Simulation summary

According to DFT (PBEsol), Al3FePd2 in P-3m1, #164 (remark: not the ground state) has a density of states within about 0.4 eV of the Fermi level of 0.526 states/eV per atom, a spin polarisation near the Fermi level of -5.93 %, a shear modulus (Hill average) of 66.60 GPa, a Young's modulus (Hill average) of 175.6 GPa, a highest zone-centre vibration of the computed cell of 318.4 cm⁻¹ and a largest spin moment on one atom of 1.171 μB.
According to SOGGA, InLaZn4 in Cmmm, #65 has a volume of 19 Å³/atom.
According to r2SCAN meta-GGA, AmCrOS2 in C2/m, #12 has a net magnetic moment of 1.8 μB/atom.
At the r2SCAN+DMFT at 600 K with a fixed double counting level, CoSn in P213, #198 shows a magnetic ions' share of the states at the poorer edge of the gap by DMFT, taken as 0 if there is no gap or a wide band sets it of 0.00 %.